Simulation summary

Within a dielectric-dependent hybrid + SOC, the CaₓPb₁₋ₓSnO₃ (x = 0.5)/BaₓSr₁₋ₓTiO₃ (x = 0.5) heterojunction on SrTiO₃(001) is found to have a valence-band offset (Ca₀.₅Pb₀.₅SnO₃ minus Ba₀.₅Sr₀.₅TiO₃) of 0.530 eV, a computed E_g(Ca₀.₅Pb₀.₅SnO₃) of 3.514 eV and a computed E_g(Ba₀.₅Sr₀.₅TiO₃) of 3.300 eV.
Within DFT (r2SCAN), SrIrF₆ (space group Fm3̄m, no. 225) is found to have a CBM effective mass of 6.00 m₀.
LaTeSe₂O (space group P4/nmm, no. 129) (+1.5% biaxial strain in the (001) plane) was studied in DFT (PBEsol), where its atomic volume equals 24 Å^3/atom.
SrPbHf₂O₆ (space group Imm2, no. 44) was studied in DFT (r2SCAN), where its E(VB) − E(VB−1) equals 0.50 eV.
Rb₃CeBi₃S₈ (space group R3̄m, no. 166) was studied in r2SCAN+rVV10, where its average Rb Bader charge equals 0.81 e, its average Ce Bader charge equals 1.95 e, its average Bi Bader charge equals 1.39 e and its average S Bader charge equals -1.07 e.
Within DFT (r2SCAN), HfCuGa (space group P6₃/mmc, no. 194) is found to have a bare intraband plasma frequency ħω_p of 4.97 eV, a lowest of the three principal unscreened plasma energies of 4.80 eV, a ħω of the lowest plasmon of 14.38 eV, a negative of the ratio of the real to the imaginary part of the permittivity at 633 nm of 0.02, a percentage of solar radiation absorbed by an opaque slab of 49 % and a luminous transmittance T_lum for a 10 nm thin film of 36 %.
Within hybrid DFT (HSE06), LiRhGeO₄ (space group Imma, no. 74) is found to have a computed VBM–CBM gap of 3.7 eV.
Within r2SCAN+rVV10, Co₂MnSe₆ (space group C2/m, no. 12) is found to have a Co 3d orbital occupancy per atom of 7.7, an occupied Co 3d band centre relative to E_F of -1.75 eV, a Mn 3d orbital occupancy per atom of 5.4, an occupied Mn 3d band centre relative to E_F of -3.32 eV, a Se 4p orbital occupancy per atom of 4.4 and an occupied Se 4p band centre relative to E_F of -3.29 eV.